monoclinic GaIn2N3 (Cm); PBE; conventional cell volume 348.4 Å³; number of atoms in the cell 24; volume per atom 14.52 Å³
rhombohedral AlGdH6 (R-3m); PBEsol; conventional cell volume (hexagonal axes) 200.4 Å³; number of atoms in the cell 24
B2 YRh (Pm-3m); r2SCAN; conventional cell volume (Z = 1) 39.86 Å³
tetragonal GaNiZr4 (I422); r2SCAN; conventional cell volume 231.6 Å³; number of formula units Z 2; volume per atom 19.30 Å³
cubic Ti4NiCo3 (Im-3m); PBE; conventional cell volume (Z = 2) 213.8 Å³; volume per atom 13.36 Å³
SrPbRu2O6 (Amm2); MACE-MPA-0 (machine-learned potential); conventional cell volume (Z = 2) 253.5 Å³
orthorhombic AlAgSTe (I2_12_12_1); r2SCAN; conventional cell volume (Z = 4) 410.2 Å³
cubic FeNi3 (Fm-3m); EAM (force field); conventional cell volume 182.1 Å³; number of atoms in the cell 16; volume per atom 11.38 Å³
Zr2TaNbN4 (P-6m2); PW91; conventional cell volume (8 atoms) 91.60 Å³; volume per atom 11.45 Å³
AgGa4AlTe8 (P-42m); HISS+SOC; conventional cell volume 436.5 Å³; number of atoms in the cell 14
cubic AlNiWTa (F-43m); r2SCAN+rVV10; conventional cell volume (Z = 4) 236.9 Å³
orthorhombic Mg3B2O6 (Pnnm); RPBE; conventional cell volume 218.0 Å³; number of atoms in the cell 22
trigonal W2SeTe3 (P3m1); PBE+D3(BJ); conventional cell volume 138.5 Å³; number of formula units Z 1
tetragonal TaBaNO2 (P4mm); PBEsol; conventional cell volume 69.39 Å³; number of atoms in the cell 5
SnGeSi2O8 (P-1); MACE-MPA-0 (machine-learned potential); conventional cell volume (12 atoms) 113.9 Å³
monoclinic Ag4SiGeS6 (Cm); PBEsol; conventional cell volume (24 atoms) 506.5 Å³
Ba3In2O6 (I4/mmm); PBEsol; conventional cell volume (22 atoms) 375.3 Å³
triclinic Cd6Zn3BeS2Te8 (P1); HSE06; conventional cell volume (20 atoms) 593.0 Å³; volume per atom 29.65 Å³
orthorhombic ZnCdMg2S4 (Pmn2_1); r2SCAN+rVV10; conventional cell volume 355.5 Å³; number of formula units Z 2
hexagonal Zn5Ag (P-62m); LDA; conventional cell volume (Z = 1) 81.19 Å³
WO2 (C2/c); r2SCAN+U; conventional cell volume (12 atoms) 157.4 Å³
orthorhombic MoHf2N3 (Immm); HSE06; conventional cell volume (Z = 2) 132.9 Å³
CuAu-ordered GaAlAs2 (P-4m2); GFN1-xTB (tight binding); conventional cell volume 91.22 Å³; number of formula units Z 1
tetragonal Au2Nb3 (I4/mmm); PBEsol; conventional cell volume 172.1 Å³; number of formula units Z 2; volume per atom 17.21 Å³
orthorhombic WTl2O6 (P2_12_12_1); HSE06; conventional cell volume (Z = 8) 968.4 Å³
Sn9As6OS2 (P31m); r2SCAN; conventional cell volume 428.4 Å³; number of formula units Z 1
tetragonal GaZrY2N (P4/mmm); r2SCAN; conventional cell volume 99.85 Å³; number of formula units Z 1
monoclinic Ni4O3 (P2/m); r2SCAN; conventional cell volume (Z = 1) 67.20 Å³
hexagonal AlAuV4B2 (P-6m2); OFR2; conventional cell volume 100.2 Å³; number of atoms in the cell 8
tetragonal Sn2PbBaO6 (P4/mmm); MS2; conventional cell volume (10 atoms) 137.4 Å³
ferroelectric Al2BaO4; r2SCANh; conventional cell volume (Z = 8) 827.7 Å³; volume per atom 14.78 Å³
rhombohedral ZnGaInO4 (R3m); MACE-MPA-0+D3(BJ) (machine-learned potential); conventional cell volume (hexagonal axes, Z = 3) 251.7 Å³